DFT results

When BeSnBi2 (P3m1) is calculated with r2SCAN+rVV10, the cell volume V (80 atoms) is 2272 Å³.
We ran r²SCAN on Ba3In2 (I4/mmm) and found that its volume of the conventional unit cell is 449.3 Å³ and its number of atoms in the cell is 10.
We ran SevenNet-0 (machine-learned potential) on Sc3VRu4 (P4/mmm) and found that its cell volume (8 atoms) is 125.2 Å³.
We ran GGA-PBEsol on VReSi4 (P4/mmm) and found that its cell volume V is 75.60 Å³ and its number of formula units Z is 1.
When WS2 (P63/mmc) is calculated with GFN1-xTB (tight binding), the volume of the conventional unit cell is 102.5 Å³, the number of atoms in the cell is 6 and the volume per atom is 17.08 Å³.
We ran r2SCAN+U on MnTeO2F4 (P-1) and found that its volume of the unit cell is 110.6 Å³ and its number of formula units Z is 1.
When AcSnSbO6 (P-31c) is calculated with r²SCAN, the cell volume V is 269.3 Å³ and the number of formula units Z is 2.
When θ-TaN (P-6m2) is calculated with r²SCAN, the unit cell volume (Z = 1) is 21.53 Å³.
We ran r2SCAN+U on MnCrF5 (C2/c) and found that its unit cell volume (Z = 4) is 361.8 Å³.
We ran GGA-PBEsol on hexagonal close-packed rhenium and found that its cell volume (2 atoms) is 29.11 Å³.
We ran MACE-MPA-0 (machine-learned potential) on Cu2GaAlS4 (Fmm2) and found that its cell volume is 608.2 Å³ and its number of formula units Z is 4.
We ran GGA-PBE on PbV2P4O14 (P-1) and found that its unit cell volume is 270.9 Å³, its number of atoms in the cell is 21 and its volume per atom is 12.90 Å³.
When ZnZr(BO3)2 (R-3) is calculated with r²SCAN, the cell volume (hexagonal axes) is 297.6 Å³ and the number of formula units Z is 3.
We ran MACE-MPA-0 (machine-learned potential) on Ba4Mg3Ag (P4/mmm) and found that its unit cell volume is 315.2 Å³ and its number of atoms in the cell is 8.
We ran PET-OMat-S (machine-learned potential) on AlMoCo4 (F-43m) and found that its unit cell volume is 282.9 Å³ and its number of atoms in the cell is 24.
We ran r2SCAN+rVV10 on Ti2Cd (I4/mmm) and found that its volume of the conventional unit cell is 108.1 Å³ and its number of atoms in the cell is 6.
We ran HSEsol on InAlS3 (P61) and found that its unit cell volume (Z = 6) is 692.7 Å³.
We ran EAM (force field) on Pt2Pd3Cu (P4/mmm) and found that its unit cell volume (Z = 1) is 85.73 Å³ and its volume per atom is 14.29 Å³.
When ScLiF4 (R-3m) is calculated with GGA-PBE, the unit-cell volume (hexagonal axes, Z = 3) is 207.0 Å³ and the volume per atom is 11.50 Å³.
We ran GGA-PBEsol on V2CuAl2Ga (I4/mmm) and found that its unit cell volume (24 atoms) is 323.8 Å³.
We ran DFT-LDA on Bi3TiAl2O9 (P4/mmm) and found that its volume of the unit cell is 164.2 Å³, its number of formula units Z is 1 and its volume per atom is 10.95 Å³.
We ran DFT-LDA on CsCdBiBr6 (P312) and found that its unit cell volume (Z = 1) is 339.4 Å³ and its volume per atom is 37.71 Å³.
When Sc2BiSe (P63/mmc) is calculated with r2SCAN+rVV10, the cell volume V (Z = 2) is 186.2 Å³.
When LiCuSi2 (Cmcm) is calculated with GGA-PBE, the volume of the unit cell is 246.6 Å³, the number of atoms in the cell is 16 and the volume per atom is 15.41 Å³.